Within r2SCAN, Ga2MoTi3C2 [P3m1, #156] is found to have an energy above the convex hull of 24 meV atom⁻¹, an energy of cohesion of 5.79 eV per atom, a DOS at E_F of 0.24 per eV per atom, an unenhanced Sommerfeld coefficient γ of 4.56 mJ/(mol K²) and a mass per unit volume of 6.24 g cm⁻³.
KIO4 [I4_1/a, #88] was studied in r2SCAN, where its heat capacity C_v at 50 K equals 36.0 J/(mol K), its heat capacity C_v at 100 K equals 70.2 J/(mol K), its heat capacity C_v at 200 K equals 101.4 J/(mol K), its heat capacity C_v at 298 K equals 117.0 J/(mol K), its heat capacity C_v at 600 K equals 138.0 J/(mol K) and its heat capacity C_v at 1000 K equals 145.2 J/(mol K).
Within r2SCAN, Al2Cu4Ba [I4/mcm, #140] is found to have an energy above the convex hull of 64 meV atom⁻¹, an energy of cohesion of 3.71 eV per atom, a DOS at E_F of 0.49 per eV per atom, an unenhanced Sommerfeld coefficient γ of 8.12 mJ/(mol K²) and a mass per unit volume of 6.14 g cm⁻³.
AlK2F5 [P4/mmm, #123] was studied in r2SCAN, where its vib. entropy (50 K) equals 22.4 J/(mol K), its vib. entropy (100 K) equals 68.0 J/(mol K), its vib. entropy (200 K) equals 148.0 J/(mol K), its vib. entropy (298 K) equals 210.4 J/(mol K), its vib. entropy (600 K) equals 336.0 J/(mol K) and its vib. entropy (1000 K) equals 435.2 J/(mol K).
Within PBEsol+DMFT, the (11-20) surface of Cr2WMoN4 [P-6m2] (4.2 Å film) is found to have an electronic specific heat coefficient C_el/T of 20.168 mJ/(mol K²).
Within r2SCAN+rVV10, SnCs4Br6 [R-3c, #167] is found to have a heat capacity C_v at 50 K of 198 J/(mol K), a heat capacity C_v at 100 K of 251 J/(mol K), a heat capacity C_v at 200 K of 268 J/(mol K), a heat capacity C_v at 298 K of 272 J/(mol K), a heat capacity C_v at 600 K of 274 J/(mol K) and a heat capacity C_v at 1000 K of 274 J/(mol K).
Within r2SCAN, Li4P2S6 [P-3m1, #164] is found to have a heat capacity C_v at 50 K of 41 J/(mol K), a heat capacity C_v at 100 K of 126 J/(mol K), a heat capacity C_v at 200 K of 218 J/(mol K), a heat capacity C_v at 298 K of 254 J/(mol K), a heat capacity C_v at 600 K of 287 J/(mol K) and a heat capacity C_v at 1000 K of 294 J/(mol K).
Within PBEsol, SnGaCo [F-43m, #216] is found to have a lowest zone-center optical phonon frequency (negative if imaginary) of 158.8 cm^-1, a directionally averaged linear coefficient of thermal expansion (CTE) at 300 K of 13.00 ppm/°C, an average Grüneisen parameter at 300 K of 1.960, a molar heat capacity at constant pressure and 300 K of 74.40 J/(mol K) and an entropy (298.15 K) of 108.27 J/(mol K).
SnRuCeH2 [P6_3/mmc, #194] was studied in r2SCAN, where its energy above the convex hull equals 15 meV atom⁻¹, its energy of cohesion equals 4.17 eV per atom, its DOS at E_F equals 0.49 per eV per atom, its unenhanced Sommerfeld coefficient γ equals 5.75 mJ/(mol K²), its mass per unit volume equals 7.85 g cm⁻³ and its DFT+SOC formation energy equals -0.533 eV per atom.
Within PBEsol+DMFT, NiHfP [P-6m2, #187] is found to have an electronic specific heat coefficient C_el/T of 4.218 mJ/(mol K²).
Within r2SCAN+rVV10, MnPSe3 [R-3] is found to have a heat capacity C_v at 50 K of 42.0 J/(mol K), a heat capacity C_v at 100 K of 78.5 J/(mol K), a heat capacity C_v at 200 K of 104.5 J/(mol K), a heat capacity C_v at 298 K of 114.0 J/(mol K), a heat capacity C_v at 600 K of 121.5 J/(mol K) and a heat capacity C_v at 1000 K of 123.5 J/(mol K).
Within r2SCAN, Zn5AuPt4 [P4/mmm, #123] is found to have an energy above the convex hull of 4 meV atom⁻¹, an energy of cohesion of 3.90 eV per atom, a DOS at E_F of 0.22 per eV per atom, an unenhanced Sommerfeld coefficient γ of 5.2 mJ/(mol K²), a mass per unit volume of 14.97 g cm⁻³ and a DFT+SOC formation energy of -0.523 eV per atom.
Within r2SCAN, Hf2TaCo [P4/mmm] is found to have an energy above the convex hull of 80 meV atom⁻¹, an energy of cohesion of 6.48 eV per atom, a DOS at E_F of 0.78 per eV per atom, an unenhanced Sommerfeld coefficient γ of 7.36 mJ/(mol K²), a mass per unit volume of 13.79 g cm⁻³ and a DFT+SOC formation energy of -0.138 eV per atom.
Ti2Te3 [R-3] was studied in r2SCAN+rVV10, where its energy above the convex hull equals 4 meV atom⁻¹, its energy of cohesion equals 4.33 eV per atom, its DOS at E_F equals 0.49 per eV per atom, its unenhanced Sommerfeld coefficient γ equals 5.80 mJ/(mol K²), its mass per unit volume equals 6.32 g cm⁻³ and its DFT+SOC formation energy equals -0.859 eV per atom.
Within r2SCAN, TaFe5 [Cmmm] is found to have an energy above the convex hull of 49 meV atom⁻¹, an energy of cohesion of 5.21 eV per atom, a DOS at E_F of 0.50 per eV per atom, an unenhanced Sommerfeld coefficient γ of 7.02 mJ/(mol K²), a mass per unit volume of 10.15 g cm⁻³ and a DFT+SOC formation energy of 0.002 eV per atom.
Within r2SCAN, Au6CuSb [P4/mmm, #123] is found to have an energy above the convex hull of 93 meV atom⁻¹, an energy of cohesion of 3.31 eV per atom, a DOS at E_F of 0.31 per eV per atom, an unenhanced Sommerfeld coefficient γ of 5.92 mJ/(mol K²), a mass per unit volume of 15.86 g cm⁻³ and a DFT+SOC formation energy of 0.069 eV per atom.
Within r2SCAN, W2Zn2SrBa3O12 [R3m, #160] is found to have a heat capacity C_v at 50 K of 98 J/(mol K), a heat capacity C_v at 100 K of 214 J/(mol K), a heat capacity C_v at 200 K of 344 J/(mol K), a heat capacity C_v at 298 K of 406 J/(mol K), a heat capacity C_v at 600 K of 470 J/(mol K) and a heat capacity C_v at 1000 K of 488 J/(mol K).
Within r2SCAN, Cd2OS [Cmc2_1, #36] is found to have a heat capacity C_v at 50 K of 32.4 J/(mol K), a heat capacity C_v at 100 K of 56.8 J/(mol K), a heat capacity C_v at 200 K of 80.8 J/(mol K), a heat capacity C_v at 298 K of 89.6 J/(mol K), a heat capacity C_v at 600 K of 97.2 J/(mol K) and a heat capacity C_v at 1000 K of 98.8 J/(mol K).
ZnAuTi4C2 [P-6m2, #187] was studied in r2SCAN, where its energy above the convex hull equals 56 meV atom⁻¹, its energy of cohesion equals 5.53 eV per atom, its DOS at E_F equals 0.68 per eV per atom, its unenhanced Sommerfeld coefficient γ equals 12.72 mJ/(mol K²), its mass per unit volume equals 7.21 g cm⁻³ and its DFT+SOC formation energy equals -0.683 eV per atom.
NbHf [P4/nmm, #129] was studied in r2SCAN, where its energy above the convex hull equals 53 meV atom⁻¹, its energy of cohesion equals 6.34 eV per atom, its DOS at E_F equals 1.40 per eV per atom, its unenhanced Sommerfeld coefficient γ equals 6.60 mJ/(mol K²), its mass per unit volume equals 11.19 g cm⁻³ and its DFT+SOC formation energy equals 0.050 eV per atom.
RuLu2P [Amm2, #38] was studied in PBEsol+DMFT, where its electronic specific heat coefficient C_el/T equals 4.284 mJ/(mol K²).
Ga3CuCa3Ge2 [P-62m, #189] was studied in r2SCAN, where its energy above the convex hull equals 48 meV atom⁻¹, its energy of cohesion equals 3.48 eV per atom, its DOS at E_F equals 0.19 per eV per atom, its unenhanced Sommerfeld coefficient γ equals 4.05 mJ/(mol K²) and its mass per unit volume equals 4.93 g cm⁻³.
Within r2SCAN, Ru2AuAl3 [Cmmm] is found to have an energy above the convex hull of 0.0 meV atom⁻¹, an energy of cohesion of 5.17 eV per atom, a DOS at E_F of 0.17 per eV per atom, an unenhanced Sommerfeld coefficient γ of 2.46 mJ/(mol K²), a mass per unit volume of 9.57 g cm⁻³ and a DFT+SOC formation energy of -0.714 eV per atom.
Within r2SCAN+rVV10, vacancy-ordered double perovskite PdRb2Br6 [Fm-3m, #225] is found to have a heat capacity C_v at 50 K of 125.1 J/(mol K), a heat capacity C_v at 100 K of 181.8 J/(mol K), a heat capacity C_v at 200 K of 210.6 J/(mol K), a heat capacity C_v at 298 K of 217.8 J/(mol K), a heat capacity C_v at 600 K of 223.2 J/(mol K) and a heat capacity C_v at 1000 K of 224.1 J/(mol K).